Task: estimate the HISS result for rhombohedral Pt-Cu-Al compound Pt2Cu2Al in #166.
Answer: unit cell volume (hexagonal axes) 207.0 Å³, number of atoms in the cell 15 and volume per atom 13.80 Å³

Q: What does r2SCAN give for monoclinic Cs3RbAg2PAs in #6?
A: The volume of the conventional unit cell is 281.7 Å³, the number of formula units Z is 1 and the volume per atom is 35.21 Å³.

Q: What does PBEsol+D3 give for beta-InSe in P63/mmc?
A: The unit cell volume (8 atoms) is 224.3 Å³.

Task: estimate the r2SCAN result for rhombohedral SrZn(CO3)2 in #148.
Answer: volume of the conventional unit cell (hexagonal axes) 346.8 Å³ and number of atoms in the cell 30